Pt$_5$ZrAs in P4/mmm / r²SCAN / number of electrons in occupied 4p states per As atom 3.5 / mean energy of the filled arsenic 4p states measured from the Fermi level -5.91 eV
AlIr$_5$Mg$_2$B$_2$ in P4/mbm / r²SCAN / number of electrons in occupied 5d states per Ir atom 8.1 / mean energy of the filled iridium 5d states measured from the Fermi level -3.15 eV / number of electrons in occupied 3p states per Al atom 2.4 / mean energy of the filled aluminum 3p states measured from the Fermi level -4.16 eV / number of electrons in occupied 2p states per B atom 2.6 / mean energy of the filled boron 2p states measured from the Fermi level -5.24 eV
Mn$_2$CaTl$_3$Cl$_9$ in P$\bar{3}$m1 / r²SCAN+U+rVV10 / number of electrons in occupied 6s states per Tl atom 2.0 / centre of gravity of the occupied Tl 6s states with respect to the top of the valence band -3.31 eV / number of electrons in occupied 6p states per Tl atom 0.6 / number of electrons in occupied 3d states per Mn atom 5.2 / centre of gravity of the occupied Mn 3d states with respect to the top of the valence band -2.39 eV / number of electrons in occupied 3p states per Cl atom 5.6
CrMgON in P4/mmm / r²SCAN / number of electrons in occupied 3d states per Cr atom 4.3 / mean energy of the filled chromium 3d states measured from the Fermi level -2.97 eV / number of electrons in occupied 2p states per O atom 5.1 / mean energy of the filled oxygen 2p states measured from the Fermi level -5.94 eV / number of electrons in occupied 2p states per N atom 4.7 / mean energy of the filled nitrogen 2p states measured from the Fermi level -2.35 eV
Nb14WIn in P4/mmm / r²SCAN / number of electrons in occupied 4d states per Nb atom 4.2 / mean energy of the filled niobium 4d states measured from the Fermi level -1.79 eV / number of electrons in occupied 5d states per W atom 4.9 / mean energy of the filled tungsten 5d states measured from the Fermi level -2.07 eV / number of electrons in occupied 5s states per In atom 1.0 / mean energy of the filled indium 5s states measured from the Fermi level -6.75 eV
CrWTi in I4mm / r²SCAN / number of electrons in occupied 3d states per Ti atom 2.9 / mean energy of the filled titanium 3d states measured from the Fermi level -1.53 eV / number of electrons in occupied 5d states per W atom 5.0 / mean energy of the filled tungsten 5d states measured from the Fermi level -2.26 eV / number of electrons in occupied 3d states per Cr atom 5.3 / mean energy of the filled chromium 3d states measured from the Fermi level -1.52 eV
La2Pd2Pt in Immm / r²SCAN / number of electrons in occupied 5d states per La atom 2.1 / mean energy of the filled lanthanum 5d states measured from the Fermi level -2.59 eV / number of electrons in occupied 4f states per La atom 0.2 / mean energy of the filled lanthanum 4f states measured from the Fermi level -2.46 eV / number of electrons in occupied 4d states per Pd atom 9.2 / mean energy of the filled palladium 4d states measured from the Fermi level -3.19 eV
Al$_4$ZnCo$_5$ in P4/mmm / r²SCAN / number of electrons in occupied 3d states per Co atom 8.1 / mean energy of the filled cobalt 3d states measured from the Fermi level -1.81 eV / number of electrons in occupied 3d states per Zn atom 9.9 / mean energy of the filled zinc 3d states measured from the Fermi level -7.15 eV / number of electrons in occupied 3p states per Al atom 2.4 / mean energy of the filled aluminum 3p states measured from the Fermi level -4.27 eV
V$_2$TaTiO$_6$ in P1 / r²SCAN+U / number of electrons in occupied 2p states per O atom 5.0 / centre of gravity of the occupied O 2p states with respect to the top of the valence band -5.47 eV
Mo$_2$AlCsO$_8$ in P$\bar{3}$m1 / r²SCAN / number of electrons in occupied 2p states per O atom 4.8 / centre of gravity of the occupied O 2p states with respect to the top of the valence band -2.04 eV
Ga$_2$AuHf$_2$ in P4/mbm / r²SCAN / number of electrons in occupied 5d states per Hf atom 3.1 / mean energy of the filled hafnium 5d states measured from the Fermi level -2.45 eV / number of electrons in occupied 5d states per Au atom 9.4 / mean energy of the filled gold 5d states measured from the Fermi level -5.70 eV / number of electrons in occupied 4s states per Ga atom 1.1 / mean energy of the filled gallium 4s states measured from the Fermi level -7.67 eV
HgCaBaCl$_6$ in P$\bar{3}$1c / r²SCAN+rVV10 / number of electrons in occupied 5p states per Ba atom 6.0 / centre of gravity of the occupied Ba 5p states with respect to the top of the valence band -10.72 eV / number of electrons in occupied 5d states per Hg atom 10 / centre of gravity of the occupied Hg 5d states with respect to the top of the valence band -4.84 eV / number of electrons in occupied 3p states per Cl atom 5.7 / centre of gravity of the occupied Cl 3p states with respect to the top of the valence band -1.27 eV
RbBaCl3 in R3c / r²SCAN+rVV10 / number of electrons in occupied 4p states per Rb atom 6.0 / centre of gravity of the occupied Rb 4p states with respect to the top of the valence band -8.04 eV / number of electrons in occupied 5p states per Ba atom 6.0 / centre of gravity of the occupied Ba 5p states with respect to the top of the valence band -9.96 eV / number of electrons in occupied 3p states per Cl atom 5.8 / centre of gravity of the occupied Cl 3p states with respect to the top of the valence band -0.44 eV
Yb$_3$LaS$_6$ in P2$_1$/m / r²SCAN+rVV10 / number of electrons in occupied 3p states per S atom 4.6 / mean energy of the filled sulfur 3p states measured from the Fermi level -2.01 eV
Zn$_4$CoZr in Pmma / r²SCAN / number of electrons in occupied 4d states per Zr atom 3.6 / mean energy of the filled zirconium 4d states measured from the Fermi level -2.02 eV / number of electrons in occupied 3d states per Co atom 8.1 / mean energy of the filled cobalt 3d states measured from the Fermi level -1.84 eV / number of electrons in occupied 3d states per Zn atom 10 / mean energy of the filled zinc 3d states measured from the Fermi level -7.46 eV
Ba$_7$Sb$_4$O in C2/m / r²SCAN+rVV10 / number of electrons in occupied 2p states per O atom 5.3 / centre of gravity of the occupied O 2p states with respect to the top of the valence band -2.20 eV